Ba3Mn2V4O14F2 (C2/m) (at 600 K) was studied in r2SCAN+U, where its size of cubic forces relative to harmonic forces in per cent for classical thermal motion equals 22, its percentage contribution of four-phonon processes to the scattering of heat-carrying phonons equals 23 and its percentage contribution of tunneling to thermal conductivity equals 42.
Within DFT (r2SCAN), GaPSeS3 (P1) (at 600 K) is found to have a size of cubic forces relative to harmonic forces in per cent for classical thermal motion of 23, a percentage contribution of four-phonon processes to the scattering of heat-carrying phonons of 22 and a percentage contribution of tunneling to thermal conductivity of 3.
BaCr(PO4)2 (C2/m) (at 600 K) was studied in r2SCAN+U, where its size of cubic forces relative to harmonic forces in per cent for classical thermal motion equals 20, its percentage contribution of four-phonon processes to the scattering of heat-carrying phonons equals 21 and its percentage contribution of tunneling to thermal conductivity equals 25.
Zr2N2S (P-3m1) (at 300 K) was studied in DFT (r2SCAN), where its size of cubic forces relative to harmonic forces in per cent for classical thermal motion equals 13, its percentage contribution of four-phonon processes to the scattering of heat-carrying phonons equals 5 and its percentage contribution of tunneling to thermal conductivity equals 1.
anti-rutile Ti2N (at 300 K) was studied in DFT (r2SCAN), where its size of cubic forces relative to harmonic forces in per cent for classical thermal motion equals 12, its percentage contribution of four-phonon processes to the scattering of heat-carrying phonons equals 3 and its percentage contribution of tunneling to thermal conductivity equals 0.00.
Within r2SCAN+rVV10, anti-CdCl2-type Y2C (at 600 K) is found to have a size of cubic forces relative to harmonic forces in per cent for classical thermal motion of 23, a percentage contribution of four-phonon processes to the scattering of heat-carrying phonons of 8 and a percentage contribution of tunneling to thermal conductivity of 1.
BaTe2O6 (Cmcm) (at 600 K) was studied in DFT (r2SCAN), where its size of cubic forces relative to harmonic forces in per cent for classical thermal motion equals 21, its percentage contribution of four-phonon processes to the scattering of heat-carrying phonons equals 24 and its percentage contribution of tunneling to thermal conductivity equals 42.
MoO3 (P6_3) (at 600 K) was studied in DFT (r2SCAN), where its size of cubic forces relative to harmonic forces in per cent for classical thermal motion equals 20, its percentage contribution of four-phonon processes to the scattering of heat-carrying phonons equals 11 and its percentage contribution of tunneling to thermal conductivity equals 12.
Within DFT (r2SCAN), PdGeF6 (P-31c) (at 600 K) is found to have a size of cubic forces relative to harmonic forces in per cent for classical thermal motion of 24, a percentage contribution of four-phonon processes to the scattering of heat-carrying phonons of 23 and a percentage contribution of tunneling to thermal conductivity of 15.
Within r2SCAN+U, eldfellite (NaFe(SO4)2) (at 300 K) is found to have a size of cubic forces relative to harmonic forces in per cent for classical thermal motion of 13.
Within DFT (r2SCAN), Tb2O2S (P-3m1) (at 300 K) is found to have a size of cubic forces relative to harmonic forces in per cent for classical thermal motion of 14, a percentage contribution of four-phonon processes to the scattering of heat-carrying phonons of 4 and a percentage contribution of tunneling to thermal conductivity of 1.
Within DFT (r2SCAN), BaCa2Si3O9 (P-1) (at 300 K) is found to have a size of cubic forces relative to harmonic forces in per cent for classical thermal motion of 14, a percentage contribution of four-phonon processes to the scattering of heat-carrying phonons of 9 and a percentage contribution of tunneling to thermal conductivity of 16.
Within DFT (r2SCAN), Ca2ZnMoO6 (R3) (at 300 K) is found to have a size of cubic forces relative to harmonic forces in per cent for classical thermal motion of 16, a percentage contribution of four-phonon processes to the scattering of heat-carrying phonons of 8 and a percentage contribution of tunneling to thermal conductivity of 18.
Within DFT (r2SCAN), La2GeS5 (P2_1/c) (at 600 K) is found to have a size of cubic forces relative to harmonic forces in per cent for classical thermal motion of 25, a percentage contribution of four-phonon processes to the scattering of heat-carrying phonons of 10 and a percentage contribution of tunneling to thermal conductivity of 28.
AsSBr (P21/c) (at 600 K) was studied in r2SCAN+rVV10, where its size of cubic forces relative to harmonic forces in per cent for classical thermal motion equals 23, its percentage contribution of four-phonon processes to the scattering of heat-carrying phonons equals 19 and its percentage contribution of tunneling to thermal conductivity equals 20.
ordered RuSb1.5P0.5 (Pm) (at 300 K) was studied in DFT (r2SCAN), where its size of cubic forces relative to harmonic forces in per cent for classical thermal motion equals 13, its percentage contribution of four-phonon processes to the scattering of heat-carrying phonons equals 4 and its percentage contribution of tunneling to thermal conductivity equals 0.00.
Within DFT (r2SCAN), MgSb2O4 (P42/mbc) (at 600 K) is found to have a size of cubic forces relative to harmonic forces in per cent for classical thermal motion of 23, a percentage contribution of four-phonon processes to the scattering of heat-carrying phonons of 27 and a percentage contribution of tunneling to thermal conductivity of 21.
La2SiO5 (C2/c) (at 600 K) was studied in DFT (r2SCAN), where its size of cubic forces relative to harmonic forces in per cent for classical thermal motion equals 20, its percentage contribution of four-phonon processes to the scattering of heat-carrying phonons equals 28 and its percentage contribution of tunneling to thermal conductivity equals 58.
B2 FeSi (at 300 K) was studied in DFT (r2SCAN), where its size of cubic forces relative to harmonic forces in per cent for classical thermal motion equals 13, its percentage contribution of four-phonon processes to the scattering of heat-carrying phonons equals 7 and its percentage contribution of tunneling to thermal conductivity equals 0.00.
Ag2PdPt3S8 (P2/m) (at 300 K) was studied in DFT (r2SCAN), where its size of cubic forces relative to harmonic forces in per cent for classical thermal motion equals 15, its percentage contribution of four-phonon processes to the scattering of heat-carrying phonons equals 12 and its percentage contribution of tunneling to thermal conductivity equals 3.
Within DFT (r2SCAN), monoclinic CaGa2O4 (at 600 K) is found to have a size of cubic forces relative to harmonic forces in per cent for classical thermal motion of 24, a percentage contribution of four-phonon processes to the scattering of heat-carrying phonons of 26 and a percentage contribution of tunneling to thermal conductivity of 59.
Within DFT (r2SCAN), FeSeS (Pmn2_1) (at 600 K) is found to have a size of cubic forces relative to harmonic forces in per cent for classical thermal motion of 14, a percentage contribution of four-phonon processes to the scattering of heat-carrying phonons of 8 and a percentage contribution of tunneling to thermal conductivity of 1.
Within DFT (r2SCAN), Y2TeO6 (P212121) (at 300 K) is found to have a size of cubic forces relative to harmonic forces in per cent for classical thermal motion of 13, a percentage contribution of four-phonon processes to the scattering of heat-carrying phonons of 3 and a percentage contribution of tunneling to thermal conductivity of 8.
Ag2InGaO4 (P-3m1) (at 300 K) was studied in DFT (r2SCAN), where its size of cubic forces relative to harmonic forces in per cent for classical thermal motion equals 19, its percentage contribution of four-phonon processes to the scattering of heat-carrying phonons equals 15 and its percentage contribution of tunneling to thermal conductivity equals 2.